1. ordered Ni2Sn0.5Si0.5O4 (F-43m), ↑↑↓↓ spin order: PBEsol+SOC maximum local spin moment 1.521 Bohr magnetons, magnitude of the largest atomic orbital magnetic moment 0.137 Bohr magnetons, energy relative to the FM-initialized state 12.47 meV per Ni atom
2. CuSrO6I (P312): AM05 (remark: doubtful) average volume per atom 14 A^3/atom